DFT results

HgIn4P4S in R3m, at 300 K; r2SCAN+rVV10; median group velocity of heat-carrying phonons along the direction of lowest thermal conductivity: 1.5 km s⁻¹; median lifetime of heat-carrying phonons along the direction of lowest thermal conductivity: 14 ps
beta-RbSiH₃; PET-OMAD-S (machine-learned potential); lowest optical-branch frequency at the BZ center (negative for an imaginary mode): 46.78 cm^-1